Task: estimate the r²SCAN result for monoclinic CoNbO₄ (space group No. 12).
Answer: cell volume V 281.3 Å³ and number of formula units Z 4

Task: estimate the SevenNet-l3i5+D3(BJ) (machine-learned potential) result for monoclinic WMoSe₄ (space group No. 9).
Answer: unit-cell volume 475.7 Å³, number of atoms in the cell 24 and volume per atom 19.82 Å³

Task: estimate the MACE-MPA-0 (machine-learned potential) result for monoclinic Ni₃Si₄ (space group No. 12).
Answer: unit cell volume 180.4 Å³ and number of atoms in the cell 14

Task: estimate the LDA result for cubic Mg₇In (space group No. 225).
Answer: unit cell volume (32 atoms) 696.0 Å³

Q: What does LDA give for Hf2SSe2Te (space group P3m1)?
A: The cell volume (6 atoms) is 142.5 Å³.

Task: estimate the r²SCAN result for monoclinic NaPbCl₃ (space group No. 6).
Answer: volume of the conventional unit cell (5 atoms) 170.1 Å³

Task: estimate the SCAN result for A15 V3Si (space group Pm-3n).
Answer: cell volume V 101.9 Å³, number of formula units Z 2 and volume per atom 12.74 Å³

Q: What does r²SCAN give for tetragonal Tm₂InSi₂ (space group No. 127)?
A: The volume of the unit cell is 207.0 Å³ and the number of atoms in the cell is 10.

Q: What does r²SCAN give for monoclinic Sb₂O₂ICl (space group No. 12)?
A: The cell volume V is 630.2 Å³, the number of formula units Z is 4 and the volume per atom is 26.26 Å³.

Q: What does r²SCAN give for orthorhombic Sc₃B₅C (space group No. 63)?
A: The unit cell volume is 347.4 Å³, the number of formula units Z is 4 and the volume per atom is 9.650 Å³.

Q: What does MACE-MPA-0 (machine-learned potential) give for rhombohedral ScAl₃O₆ (space group No. 146)?
A: The volume of the conventional unit cell (hexagonal axes) is 287.5 Å³ and the number of atoms in the cell is 30.

Task: estimate the r²SCAN result for orthorhombic ScNiO₃ (space group No. 62) (remark: doubtful: the cells may be in different spin or electronic states, so their differences needn't come from the stated change).
Answer: volume of the conventional unit cell (Z = 4) 190.9 Å³ and volume per atom 9.546 Å³

Task: estimate the GGA-PBEsol result for tetragonal BaSn₂S₃ (space group No. 139).
Answer: unit cell volume 320.4 Å³ and number of atoms in the cell 12

Task: estimate the r²SCAN result for monoclinic Co₂Ir₃NiAl₆ (space group No. 6).
Answer: unit-cell volume 151.2 Å³, number of formula units Z 1 and volume per atom 12.60 Å³

Task: estimate the r2SCAN+D4 result for AgTaO3 (space group R3c).
Answer: unit-cell volume (hexagonal axes) 360.9 Å³ and number of atoms in the cell 30

Q: What does HSE give for tetragonal CsLaTiO₄ (space group No. 129)?
A: The unit-cell volume is 228.2 Å³ and the number of formula units Z is 2.